| Formula | Symmetry | Theory | Result |
|---|---|---|---|
| La2Au3Zn4Sn | P-4m2 | DFT-r2SCAN | (ρλ)_max (worst transport axis) 38.1 ×10⁻¹⁶ Ω m² |
| orthorhombic Au8AlGe2 | Immm | DFT-r2SCAN | (ρλ)_max (worst transport axis) 22.5 ×10⁻¹⁶ Ω m² |
| ScHfSi2 | Amm2 | DFT-r2SCAN | (ρλ)_max (worst transport axis) 30.5 ×10⁻¹⁶ Ω m² |
| orthorhombic MgRh3In2 | Cmmm | DFT-r2SCAN | (ρλ)_max (worst transport axis) 20.7 ×10⁻¹⁶ Ω m² |
| orthorhombic LaGa2Al | Ama2 | DFT-r2SCAN | (ρλ)_max (worst transport axis) 38.5 ×10⁻¹⁶ Ω m² |
| tetragonal YNiRh4Ga2 | P4/mmm | DFT-r2SCAN | (ρλ)_max (worst transport axis) 53.9 ×10⁻¹⁶ Ω m² |
| tetragonal ZrGa | I41/amd | DFT-r2SCAN | (ρλ)_max (worst transport axis) 44.2 ×10⁻¹⁶ Ω m² |
| tetragonal LaMnSb2 | P4/nmm | r2SCAN+rVV10 | (ρλ)_max (worst transport axis) 497 ×10⁻¹⁶ Ω m² |
| tetragonal Pd2Te | I4/mmm | DFT-r2SCAN | (ρλ)_max (worst transport axis) 9.48 ×10⁻¹⁶ Ω m² |
| Y6TeSe2S3 | C2/m | DFT-r2SCAN | (ρλ)_max (worst transport axis) 65.3 ×10⁻¹⁶ Ω m² |
| tetragonal BaMgIr | P4/nmm | DFT-r2SCAN | (ρλ)_max (worst transport axis) 26.0 ×10⁻¹⁶ Ω m² |
| rhombohedral La3Rh8Pt | R-3m | DFT-r2SCAN | (ρλ)_max (worst transport axis) 17.9 ×10⁻¹⁶ Ω m² |
| hexagonal Gd3Mg3PtGe2 | P-62m | DFT-r2SCAN | (ρλ)_max (worst transport axis) 48.4 ×10⁻¹⁶ Ω m² |
| rhombohedral ScCr2HfS6 | R3 | DFT-r2SCAN | (ρλ)_max (worst transport axis) 67.8 ×10⁻¹⁶ Ω m²; transport spin polarisation 100 % |
| hexagonal FeCo5Ge3 | P63/mcm | DFT-r2SCAN | (ρλ)_max (worst transport axis) 31.7 ×10⁻¹⁶ Ω m²; transport spin polarisation 42 % |
| trigonal V5S6 | P-31c | DFT-r2SCAN | (ρλ)_max (worst transport axis) 110 ×10⁻¹⁶ Ω m²; transport spin polarisation 99 % |
| HoPdGa | Pnma | DFT-r2SCAN | (ρλ)_max (worst transport axis) 24.1 ×10⁻¹⁶ Ω m² |
| La2SiP | Cmcm | r2SCAN+rVV10 | (ρλ)_max (worst transport axis) 66.6 ×10⁻¹⁶ Ω m² |
| tetragonal Ni2PdGa3 | P4/mmm | DFT-r2SCAN | (ρλ)_max (worst transport axis) 9.82 ×10⁻¹⁶ Ω m² |
| Ti2Nb5Ru | Pbam | DFT-r2SCAN | (ρλ)_max (worst transport axis) 13.6 ×10⁻¹⁶ Ω m² |
| ScZrAu2Zn2 | P-3m1 | DFT-r2SCAN | (ρλ)_max (worst transport axis) 16.2 ×10⁻¹⁶ Ω m²; transport spin polarisation 8 % |
| rhombohedral Zr3InN | R-3c | DFT-r2SCAN | (ρλ)_max (worst transport axis) 35.0 ×10⁻¹⁶ Ω m² |
| orthorhombic Ca2Ir3Ge4 | Cmce | DFT-r2SCAN | (ρλ)_max (worst transport axis) 31.6 ×10⁻¹⁶ Ω m² |
| monoclinic La4RhSn | C2/c | DFT-r2SCAN | (ρλ)_max (worst transport axis) 58.2 ×10⁻¹⁶ Ω m² |